hexagonal SrGa(BO3)F2 (P-62c), temperature: 300, mass of: Ga, mass: 27.0 by Boltzmann equation in r2SCAN, with Ga's mass set to 27 -> mean lattice thermal conductivity at 300 K by the Boltzmann equation in r2SCAN, with one element's mass changed 1.52 W/(m K), lattice thermal conductivity in its best direction at 300 K by the Boltzmann equation in r2SCAN, with one element's mass changed 1.54 W/(m K), lattice thermal conductivity in its worst direction at 300 K by the Boltzmann equation in r2SCAN, with one element's mass changed 1.49 W/(m K), ratio of the best direction's lattice thermal conductivity to the worst's at 300 K by the Boltzmann equation in r2SCAN, with one element's mass changed 1.03, mean lattice thermal conductivity with one isotope of each element at 300 K by the Boltzmann equation in r2SCAN, with one element's mass changed 1.56 W/(m K), mean width of the phonons, as a share of their frequency, at 300 K by the Boltzmann equation in r2SCAN, with one element's mass changed 6.80 %
orthorhombic HfSnO4 (Pmn2_1), temperature: 300, grain: 20, mass of: Sn, mass: 178.5 by Boltzmann equation in r2SCAN, with Sn's mass set to 178.5 -> mean lattice thermal conductivity at 300 K by the Boltzmann equation in r2SCAN, with one element's mass changed 26.52 W/(m K), lattice thermal conductivity in its best direction at 300 K by the Boltzmann equation in r2SCAN, with one element's mass changed 36.61 W/(m K), lattice thermal conductivity in its worst direction at 300 K by the Boltzmann equation in r2SCAN, with one element's mass changed 20.84 W/(m K), ratio of the best direction's lattice thermal conductivity to the worst's at 300 K by the Boltzmann equation in r2SCAN, with one element's mass changed 1.76, mean lattice thermal conductivity with one isotope of each element at 300 K by the Boltzmann equation in r2SCAN, with one element's mass changed 27.27 W/(m K), mean width of the phonons, as a share of their frequency, at 300 K by the Boltzmann equation in r2SCAN, with one element's mass changed 1.08 %
ScSbPo3 (R3m), temperature: 300, mass of: Po, mass: 127.6 by Boltzmann equation in r2SCAN+rVV10, with Po's mass set to 127.6 -> mean lattice thermal conductivity at 300 K by the Boltzmann equation in r2SCAN, with one element's mass changed 2.29 W/(m K), lattice thermal conductivity in its best direction at 300 K by the Boltzmann equation in r2SCAN, with one element's mass changed 2.85 W/(m K), lattice thermal conductivity in its worst direction at 300 K by the Boltzmann equation in r2SCAN, with one element's mass changed 1.15 W/(m K), ratio of the best direction's lattice thermal conductivity to the worst's at 300 K by the Boltzmann equation in r2SCAN, with one element's mass changed 2.47, mean lattice thermal conductivity with one isotope of each element at 300 K by the Boltzmann equation in r2SCAN, with one element's mass changed 2.29 W/(m K), mean width of the phonons, as a share of their frequency, at 300 K by the Boltzmann equation in r2SCAN, with one element's mass changed 1.74 %